Calculated properties

## tetragonal SrZrO3, V_O defect, site 4a at 0 0 0.25
r2SCAN with HSE06 band edges results
remark: further charges may be stable; The perfect crystal gains by a distortion that a defect or a carrier set off in another calculation, so it is probably unstable at 0 K, and these numbers are for the undistorted form
transition level above valence band (+2/+1): 3.68 eV
transition level below conduction band (+2/+1): 1.55 eV
transition level above valence band (+1/0): 4.32 eV
transition level below conduction band (+1/0): 0.91 eV

## ordered CaZr0.5Ti0.5SiO5 (#2), N_O defect, site 2i at 0.39 0.24 0.57
HSE06 results
transition level above valence band (+3/+2): 0.69 eV
transition level below conduction band (+3/+2): 4.32 eV
transition level above valence band (+2/+1): 1.95 eV
transition level below conduction band (+2/+1): 3.07 eV
transition level above valence band (+1/-1): 2.32 eV
transition level below conduction band (+1/-1): 2.69 eV

## BaPdS2 (#63), S_i defect
r2SCAN+rVV10 with HSE06 band edges results
transition level above valence band (+2/0): 0.04 eV
transition level below conduction band (+2/0): 1.16 eV

## ordered ZnTe0.5Se0.5 (#156), Te_i defect
HSE06 results
remark: further charges may be stable
transition level above valence band (+2/0): 0.11 eV
transition level below conduction band (+2/0): 1.39 eV

## ScSiTe3 (#162), F_Te defect
HSE06 results
transition level above valence band (+1/-1): 1.04 eV
transition level below conduction band (+1/-1): 0.20 eV

## Zr3Sn2Se8 (C2/m), In on Sn's site
r2SCAN+rVV10 with HSE06 band edges results
remark: further charges may be stable
transition level above valence band (+1/-1): 0.43 eV
transition level below conduction band (+1/-1): 0.47 eV

## Mg3BN3 (#123), V_N defect, site 1c at 0.5 0.5 0
r2SCAN with HSE06 band edges results
remark: further charges may be stable
transition level above valence band (+3/+2): 0.14 eV
transition level below conduction band (+3/+2): 1.12 eV
transition level above valence band (+2/+1): 0.87 eV
transition level below conduction band (+2/+1): 0.39 eV
transition level above valence band (+1/0): 1.24 eV
transition level below conduction band (+1/0): 0.02 eV

## Se2S (#5), N_S defect
r2SCAN+rVV10 with HSE06 band edges results
transition level above valence band (+1/0): 0.28 eV
transition level below conduction band (+1/0): 1.76 eV
transition level above valence band (0/-1): 0.82 eV
transition level below conduction band (0/-1): 1.22 eV

## SbO(AsO4) (#19), N_O defect, site 4a at 0.19 0.02 0.81
HSE06 results
remark: further charges may be stable
transition level above valence band (0/-1): 2.65 eV
transition level below conduction band (0/-1): 1.32 eV

## Mg2CdTe3 (Cc), Cd vacancy
HSE06 results
remark: further charges may be stable
transition level above valence band (+2/0): 0.65 eV
transition level below conduction band (+2/0): 2.06 eV
transition level above valence band (0/-1): 0.83 eV
transition level below conduction band (0/-1): 1.88 eV
transition level above valence band (-1/-2): 1.01 eV
transition level below conduction band (-1/-2): 1.70 eV

## RhSbP (#14), V_P defect
HSE06 results
transition level above valence band (0/-1): 0.00 eV
transition level below conduction band (0/-1): 0.73 eV

## ordered Ga0.2Al0.8Sb (#44), Sb_Al defect, site 4d at 0 0.4 0.0
HSE06 results
transition level above valence band (+2/+1): 0.53 eV
transition level below conduction band (+2/+1): 1.07 eV
transition level above valence band (+1/0): 0.92 eV
transition level below conduction band (+1/0): 0.68 eV